First-principles data

Crystal	Symmetry	Functional	Result
trigonal Sr$_2$TeBr$_2$	P$\bar{3}$m1	r2SCAN+rVV10	unit cell volume (5 atoms) 174.8 Å³
tetragonal Ta$_6$OsRu intermetallic	P4/mmm	PBEsol	cell volume (8 atoms) 132.8 Å³; volume per atom 16.60 Å³
Rb2TiF6	Fm-3m	LDA	unit cell volume (Z = 4) 564.7 Å³; volume per atom 15.69 Å³
orthorhombic FeCo$_5$Pt$_6$ intermetallic	Immm	r2SCAN	cell volume (24 atoms) 323.5 Å³
L10 PdAu	P4/mmm	r2SCAN	unit-cell volume (Z = 1) 32.43 Å³; volume per atom 16.22 Å³
Sr2BiCoO6	P21/c	r2SCAN+U	volume of the unit cell (20 atoms) 263.8 Å³
B1 RbBr	-	PET-MAD-S 1.6 (machine-learned potential)	cell volume V 334.0 Å³; number of formula units Z 4
trigonal MgAu$_2$ZnAl intermetallic	P3m1	LAK	unit cell volume 93.38 Å³; number of formula units Z 1
tetragonal Al$_2$SnSe (aluminum tin selenide)	I$\bar{4}$2d	HSE06	volume of the conventional unit cell (Z = 4) 429.4 Å³
triclinic Sr$_4$CoIr$_3$O$_{12}$ (strontium cobalt iridium oxide)	P$\bar{1}$	r2SCAN	volume of the unit cell (Z = 1) 243.4 Å³
cubic PdSb$_2$ (palladium antimonide)	Fm$\bar{3}$m	SevenNet-l3i5 (machine-learned potential)	conventional cell volume (12 atoms) 294.5 Å³; volume per atom 24.54 Å³
Ti13Mn5Cu6O4	C2/m	r2SCAN	conventional cell volume (56 atoms) 728.0 Å³; volume per atom 13.00 Å³
orthorhombic ordered InAs$_{0.75}$Sb$_{0.25}$	Amm2	PET-OMat-S (machine-learned potential)	volume of the unit cell (16 atoms) 501.8 Å³
orthorhombic NbFeGe (niobium iron germanide)	Pnma	r2SCAN	volume of the unit cell (Z = 4) 169.3 Å³
orthorhombic Cr$_2$Co$_3$O$_8$ (chromium cobalt oxide)	Cmce	PBE+U	unit cell volume (Z = 4) 574.1 Å³
trigonal InGaAlAs$_3$ (indium gallium aluminum arsenide)	P3m1	MACE-MPA-0 (machine-learned potential)	unit-cell volume 152.5 Å³; number of atoms in the cell 6